First-principles data

film of R-3m Bi4Te3(10-14) on I-42d SiO2(101) | r²SCAN+rVV10 | shortest distance across: 2.14 Å